Within HSE06 hybrid DFT, trigonal Cs3PbCo2F9 (P-3m1, no. 164) is found to have a computed band gap of 5.14 eV.
Within r2SCAN meta-GGA, Zr3S4Se2 (Cm) (remark: doubtful: it includes the strain energy of another functional's geometry) is found to have an energy of formation of -1.74 eV per atom.
Sr2AgIn8 (P4/mmm) was studied in r2SCAN meta-GGA, where its field gradient Vzz (Sr) equals 0.37 ×10²¹ V/m², its field gradient's asymmetry (Sr) equals 0.00, its quadrupole coupling size (Sr) equals 2.70 MHz and its highest NQR line (Sr) equals 0.450 MHz.
tetragonal Sc4ZrGa5 (P4/mmm, no. 123) was studied in r2SCAN meta-GGA, where its reflectance (450 nm) equals 51 %, its reflectance (550 nm) equals 50 %, its reflectance (633 nm) equals 49 % and its reflectance (650 nm) equals 48 %.
SrCaYAgSe4 (P2/m) was studied in r2SCAN meta-GGA, where its mean electron mass equals 0.45 electron masses.
Ta3VB8 (P6/mmm) was studied in r2SCAN meta-GGA, where its plasma frequency equals 6.59 eV, its rms Fermi velocity equals 6.55 ×10⁵ m/s, its resistivity times mean free path equals 7.87 ×10⁻¹⁶ Ω m², its lowest plasma frequency equals 6.10 eV, its highest plasma frequency equals 6.82 eV and its resistivity times mean free path along best axis equals 7.26 ×10⁻¹⁶ Ω m².
monoclinic Sc3Hf2N4 (C2/m, no. 12) was studied in r2SCAN meta-GGA, where its nearest neighbours (Hf–N) equals 2.18 Å and its nearest neighbours (Sc–N) equals 2.21 Å.
Within HSE06 hybrid DFT, a Cu_i center in chalcopyrite CuAlSe2 (remark: further charges may be stable) is found to have a transition level above valence band (+1/-1) of 2.09 eV and a transition level below conduction band (+1/-1) of 0.19 eV.
Within r2SCAN meta-GGA, monoclinic Rb2GdGaSi4O12 (C2/c, no. 15) is found to have a hole mass (along b) of 5.9 m_e.
rhombohedral LiBi3Te2 (R-3m, no. 166) was studied in r2SCAN+rVV10, where its density equals 7.66 g/cm³, its energy above competing phases equals 28 meV/atom, its cohesive energy equals 2.76 eV/atom and its states at Fermi level equals 0.03 per eV per atom.
Within r2SCAN+U, triclinic MnMoF6 (P-1, no. 2) is found to have a mean Bader charge (Mn) of 1.71 e, a mean Bader charge (Mo) of 2.66 e and a mean Bader charge (F) of -0.73 e.
Within r2SCAN meta-GGA, Ni2AuSe3 (P-3m1) (remark: metallic, and in good metals electrons carry most of the heat) is found to have a bulk over shear modulus of 3.21, a longitudinal sound speed of 3.60 km/s, a transverse sound speed of 1.69 km/s, a mean sound speed of 1.90 km/s, a Debye temperature of 216 K and a minimum lattice thermal conductivity of 0.57 W/(m K).
Ta3V3N4 (P4mm) was studied in PET-OMat-S (machine-learned potential), where its lowest optical phonon at the zone centre (negative if imaginary) equals 40.67 cm⁻¹.
InSb(110) [F-43m] with a CdSe(10-10) [P6_3mc] overlayer was studied in r2SCAN+rVV10 with HSE06 band edges, where its valence offset (film less substrate) equals -1.24 eV and its conduction offset (film less substrate) equals 0.13 eV.
Ba2Zr6PCl17 (I4/m) was studied in r2SCAN+rVV10, where its energy above hull equals 45 meV/atom, its cohesive energy equals 4.81 eV/atom and its density equals 3.69 g/cm³.
Within r2SCAN meta-GGA, rhombohedral MgAl2HfO6 (R3, no. 146) is found to have an energy of formation of -3.41 eV per atom.
Within r2SCAN meta-GGA, orthorhombic V3Mn2Al3 (Immm, no. 71) is found to have a net moment of 0.50 μB per atom.
monoclinic Na3ZrV2Se6 (C2/m, no. 12) was studied in r2SCAN shifted to the HSE06 gap, where its refractive index at long wavelengths equals 2.80, its electronic permittivity equals 7.84, its refractive index at 589 nm equals 2.76, its birefringence at long wavelengths equals 0.740, its birefringence at 589 nm equals 0.528 and its onset of direct absorption at 1 per μm equals 1.31 eV.
Ti2Sn (I4/mmm) (+2.4% shear strain between [001] and [100]) was studied in rev-vdW-DF2, where its lowest optical phonon at the zone centre (negative if imaginary) equals 174.2 cm⁻¹.
tetragonal LiCd2GaS4 (I-42m, no. 121) (biaxially strained by +1.5% in the (001) plane) was studied in PET-OMat-S (machine-learned potential), where its energy relative to the unstrained cell equals 1.573 meV/atom and its mean in-plane stress, positive in tension equals 0.702 GPa.
Within r2SCAN meta-GGA, orthorhombic ordered Ga0.6Al0.4N (Cmc2_1, no. 36) is found to have a net moment of 0.00 μB per atom.
The (100) surface of orthorhombic BiPO4 (Cmcm, no. 63) (3.5 Å thick) was studied in r2SCAN meta-GGA, where its computed smallest direct gap equals 3.695 eV.
Within r2SCAN meta-GGA, hexagonal Ti2CAs (P6_3/mmc, no. 194) is found to have an interband ε2 (0.5 eV) of 46, an interband ε2 (0.75 eV) of 26, an interband ε2 (1 eV) of 21, an interband ε2 (1.25 eV) of 23, an interband ε2 (1.5 eV) of 22 and an interband ε2 (2 eV) of 17.
Within r2SCAN meta-GGA, non-crystalline strontium silicon aluminum oxynitride (Si/(Sr+Si+Al) = 0.37, Al/(Sr+Si+Al) = 0.21, N/(N+O) = 0.37) (remark: a learned potential made the glass) is found to have a formation energy of -2.402 eV/atom.